First-principles data

When Ba8Rh3S (R-3m) is calculated with r2SCAN+rVV10, the layer thickness between outermost nuclei is 3.37 Å, the layer strain when freed is 0.2 %, the layer spacing in the crystal is 7.31 Å and the shortest contact between layers is 4.82 Å. When Pd on Ti's site in rutile TiO2 (P42/mnm) is calculated with r2SCAN with HSE06 band edges (remark: further charges may be stable), the transition level above valence band (0/-1) is 2.00 eV, the transition level below conduction band (0/-1) is 1.38 eV, the transition level above valence band (-1/-2) is 2.19 eV, the transition level below conduction band (-1/-2) is 1.19 eV, the transition level above valence band (-2/-3) is 2.84 eV and the transition level below conduction band (-2/-3) is 0.54 eV. When Y5Zn (C2/m) is calculated with DFT-r2SCAN, the resistivity times mean free path along worst axis is 42.3 ×10⁻¹⁶ Ω m². We ran r2SCAN with HSE06 band edges on the Rh vacancy (V_Rh) in BaRh2Ge4S6 (Pbca) and found that its emission width at 300 K (electron capture at charge 0) is 0.30 eV.